First-principles data

cubic CaZrF6 (space group Fm-3m) | DFT (PBEsol) | unit cell volume (32 atoms) 617.6 Å³ | volume per atom 19.30 Å³
Na2ZnGe (space group P63/mmc) | r2SCAN meta-GGA | unit cell volume 171.7 Å³ | number of atoms in the cell 8
Ba2MgZn3Ga4 (space group P-4m2) | r2SCAN meta-GGA | unit cell volume 228.3 Å³ | number of formula units Z 1
MgIn2SnN4 (space group I-42m) | DFT (PBEsol) | unit cell volume 235.5 Å³ | number of atoms in the cell 16